First-principles data

formula & symmetry & functional & result \\
\hline
GaSc₂N₃ & I4/mmm, tetragonal & PBEsol & cell volume V (12 atoms) 128.5 Å³; volume per atom 10.71 Å³ \\
Ag₃Pd₂La & P6/mmm, hexagonal & OFR2 & volume of the unit cell (6 atoms) 116.0 Å³ \\
InCu₂N & Cmcm, orthorhombic & PBE & conventional cell volume 282.5 Å³; number of formula units Z 4 \\
LiKSe & P4/nmm, tetragonal & r2SCAN & unit cell volume (6 atoms) 146.3 Å³; volume per atom 24.38 Å³ \\
K2NiBr2Cl2 & Fmmm & r2SCAN+U+rVV10 & unit cell volume 841.4 Å³; number of formula units Z 4 \\
W₃Ti & Ama2, orthorhombic & PBE & cell volume V 261.7 Å³; number of formula units Z 4 \\
AlFe₃Nb₂ & P6₃/mmc, hexagonal & r2SCAN & cell volume 166.7 Å³; number of atoms in the cell 12 \\
La2ScIn9 & P-3m1 & PBEsol & volume of the unit cell 297.1 Å³; number of formula units Z 1 \\
pyrite-type CdSe2 & Pa-3 & LDA & unit cell volume 277.6 Å³; number of formula units Z 4 \\
Al₂Cs₂P₂S & C2/m, monoclinic & HSE06 & unit cell volume 392.9 Å³; number of atoms in the cell 14 \\
Al₂CuIr & P4mm, tetragonal & PBEsol & cell volume V 54.63 Å³; number of atoms in the cell 4 \\
SnNiNb & F-43m, cubic & HSE06 & unit cell volume 210.5 Å³; number of atoms in the cell 12 \\
Ni₆Zr₂HfSc₃ & C2/m, monoclinic & r2SCAN & conventional cell volume 381.2 Å³; number of formula units Z 2 \\
V8Cr2Co & C2/m & r2SCAN & cell volume V (Z = 2) 274.3 Å³; volume per atom 12.47 Å³ \\
CAl₄Cl₆O & R3m, rhombohedral & SevenNet-l3i5+D3(BJ) (machine-learned potential) & cell volume V (hexagonal axes, Z = 3) 951.6 Å³ \\
WHfAg₂O₆ & R3, rhombohedral & HSE06 & conventional cell volume (hexagonal axes, Z = 3) 415.9 Å³ \\
CoZrGe & Pnma, orthorhombic & r2SCAN & volume of the unit cell (Z = 4) 184.0 Å³ \\
Sc2SbTe & P-6m2 & rSCAN & unit cell volume 103.9 Å³; number of formula units Z 1 \\
Cu2MnTe2 & P-4m2 & r2SCAN+rVV10 & cell volume V (Z = 1) 115.2 Å³ \\
Ba2SrUAs4 & P2/m & r2SCAN+rVV10 & volume of the conventional unit cell 249.3 Å³; number of formula units Z 1; volume per atom 31.16 Å³ \\
Mg2ZnHgSe4 & Cm & MACE-MPA-0 (machine-learned potential) & cell volume V 435.0 Å³; number of atoms in the cell 16 \\
RbCsPb2As2 & C2/m & SevenNet-l3i5 (machine-learned potential) & cell volume 451.8 Å³; number of formula units Z 2 \\
Mn₃BiF₁₂ & Im-3m, cubic & PBE+U & conventional cell volume (32 atoms) 543.0 Å³ \\
Sn2SSe & R-3m & PET-MAD-S 1.6 (machine-learned potential) & volume of the conventional unit cell (hexagonal axes, 12 atoms) 312.5 Å³ \\